| Formula | Symmetry | Functional | Remark | Result |
|---|---|---|---|---|
| CoTaSi | Pnma, No. 62 | HSE06 + spin-orbit coupling | - | undoped conductivity over relaxation time (c, 300 K) 53 ×10¹⁸ per Ω m s; undoped conductivity over relaxation time (c, 600 K) 57 ×10¹⁸ per Ω m s; undoped conductivity over relaxation time (c, 900 K) 60 ×10¹⁸ per Ω m s |
| AuN2Te | P-1, No. 2 | r²SCAN + spin-orbit coupling | The undoped crystal's own electrons and holes change the coefficient by 10 μV/K or more up to 10¹⁸ per cm³ at 600 K and up to 10¹⁹ at 900 K, and the second set's often at heavier doping and lower temperature too. Those values hang on the gap, and on giving electrons and holes the same relaxation time. r2SCAN usually makes a gap too narrow. HSE06 gives these bands a gap of 1.13 eV | undoped conductivity over relaxation time (600 K) 0.0053 ×10¹⁸ per Ω m s; undoped conductivity over relaxation time (900 K) 0.11 ×10¹⁸ per Ω m s |
| rock-salt LuBi | Fm-3m | HSE06 + spin-orbit coupling | - | undoped conductivity over relaxation time (300 K) 150 ×10¹⁸ per Ω m s; undoped conductivity over relaxation time (600 K) 150 ×10¹⁸ per Ω m s; undoped conductivity over relaxation time (900 K) 150 ×10¹⁸ per Ω m s |
| RhAsS4 | C2/m, No. 12 | r²SCAN + spin-orbit coupling | The undoped crystal's own electrons and holes change the coefficient by 10 μV/K or more up to 10¹⁹ per cm³ at 900 K, and the second set's often at heavier doping and lower temperature too. Those values hang on the gap, and on giving electrons and holes the same relaxation time. r2SCAN usually makes a gap too narrow. HSE06 gives these bands a gap of 1.41 eV | undoped conductivity over relaxation time (best conducting, 600 K) 0.0035 ×10¹⁸ per Ω m s; undoped conductivity over relaxation time (best conducting, 900 K) 0.12 ×10¹⁸ per Ω m s; undoped conductivity over relaxation time (second, 600 K) 0.0014 ×10¹⁸ per Ω m s; undoped conductivity over relaxation time (second, 900 K) 0.039 ×10¹⁸ per Ω m s; undoped conductivity over relaxation time (third, 600 K) 0.00084 ×10¹⁸ per Ω m s; undoped conductivity over relaxation time (third, 900 K) 0.029 ×10¹⁸ per Ω m s |
| AgAs2 | P21/c, No. 14 | r²SCAN + spin-orbit coupling | The undoped crystal's own electrons and holes change the coefficient by 10 μV/K or more up to 10¹⁸ per cm³ at 600 K and up to 10¹⁹ at 900 K, and the second set's often at heavier doping and lower temperature too. Those values, of which some even have their sign reversed, hang on the gap, and on giving electrons and holes the same relaxation time. r2SCAN usually makes a gap too narrow. HSE06 gives these bands a gap of 0.95 eV | undoped conductivity over relaxation time (300 K) 4e-05 ×10¹⁸ per Ω m s; undoped conductivity over relaxation time (600 K) 0.033 ×10¹⁸ per Ω m s; undoped conductivity over relaxation time (900 K) 0.45 ×10¹⁸ per Ω m s |
| L12 Al3Lu | - | HSE06 + spin-orbit coupling | - | undoped conductivity over relaxation time (300 K) 840 ×10¹⁸ per Ω m s; undoped conductivity over relaxation time (600 K) 840 ×10¹⁸ per Ω m s; undoped conductivity over relaxation time (900 K) 840 ×10¹⁸ per Ω m s |
| Li2CeP2 | P-3m1 | r²SCAN + spin-orbit coupling | The undoped crystal's own electrons and holes change the coefficient by 10 μV/K or more up to 10¹⁸ per cm³ at 600 K and up to 10¹⁹ at 900 K, and the second set's often at heavier doping and lower temperature too. Those values hang on the gap, and on giving electrons and holes the same relaxation time. r2SCAN usually makes a gap too narrow. HSE06 gives these bands a gap of 1.36 eV | undoped conductivity over relaxation time (a, 600 K) 0.014 ×10¹⁸ per Ω m s; undoped conductivity over relaxation time (a, 900 K) 0.36 ×10¹⁸ per Ω m s; undoped conductivity over relaxation time (c, 600 K) 0.014 ×10¹⁸ per Ω m s; undoped conductivity over relaxation time (c, 900 K) 0.36 ×10¹⁸ per Ω m s |
| Hf2TiNi2Pd2As4 | Pm | r²SCAN + spin-orbit coupling | The undoped crystal's own electrons and holes change the coefficient by 10 μV/K or more up to 10²⁰ per cm³ at 300 K, up to 10²¹ at 600 K and up to 10²¹ at 900 K, and the second set's often at heavier doping and lower temperature too. Those values, of which some even have their sign reversed, hang on the overlap, and on giving electrons and holes the same relaxation time. r2SCAN can close a real gap. HSE06 gives these bands no gap | undoped conductivity over relaxation time (third, 300 K) 5.8 ×10¹⁸ per Ω m s; undoped conductivity over relaxation time (third, 600 K) 8.1 ×10¹⁸ per Ω m s; undoped conductivity over relaxation time (third, 900 K) 11 ×10¹⁸ per Ω m s |
| YSeS | Immm, No. 71 | HSE06 + spin-orbit coupling | - | undoped conductivity over relaxation time (a, 600 K) 6.5e-05 ×10¹⁸ per Ω m s; undoped conductivity over relaxation time (a, 900 K) 0.0061 ×10¹⁸ per Ω m s; undoped conductivity over relaxation time (b, 600 K) 0.00043 ×10¹⁸ per Ω m s; undoped conductivity over relaxation time (b, 900 K) 0.040 ×10¹⁸ per Ω m s; undoped conductivity over relaxation time (c, 600 K) 2.1e-06 ×10¹⁸ per Ω m s; undoped conductivity over relaxation time (c, 900 K) 0.00020 ×10¹⁸ per Ω m s |
| Pd2Ca2Ge | Fdd2, No. 43 | HSE06 + spin-orbit coupling | - | undoped conductivity over relaxation time (c, 300 K) 15 ×10¹⁸ per Ω m s; undoped conductivity over relaxation time (c, 600 K) 20 ×10¹⁸ per Ω m s; undoped conductivity over relaxation time (c, 900 K) 27 ×10¹⁸ per Ω m s |
| SrSnTe2 | P4/mmm | HSE06 + spin-orbit coupling | - | undoped conductivity over relaxation time (300 K) 6.2e-05 ×10¹⁸ per Ω m s; undoped conductivity over relaxation time (600 K) 0.021 ×10¹⁸ per Ω m s; undoped conductivity over relaxation time (900 K) 0.22 ×10¹⁸ per Ω m s |
| ordered Hg0.5Cd0.5Te | Cm, No. 8 | r²SCAN + spin-orbit coupling | The undoped crystal's own electrons and holes change the coefficient by 10 μV/K or more up to 10¹⁸ per cm³ at 300 K, up to 10¹⁹ at 600 K and up to 10²⁰ at 900 K, and the second set's often at heavier doping and lower temperature too. Those values, of which some even have their sign reversed, hang on the gap, and on giving electrons and holes the same relaxation time. r2SCAN usually makes a gap too narrow. HSE06 gives these bands a gap of 0.45 eV | undoped conductivity over relaxation time (best conducting, 300 K) 0.095 ×10¹⁸ per Ω m s; undoped conductivity over relaxation time (best conducting, 600 K) 0.59 ×10¹⁸ per Ω m s; undoped conductivity over relaxation time (best conducting, 900 K) 1.4 ×10¹⁸ per Ω m s; undoped conductivity over relaxation time (second, 300 K) 0.094 ×10¹⁸ per Ω m s; undoped conductivity over relaxation time (second, 600 K) 0.58 ×10¹⁸ per Ω m s; undoped conductivity over relaxation time (second, 900 K) 1.3 ×10¹⁸ per Ω m s |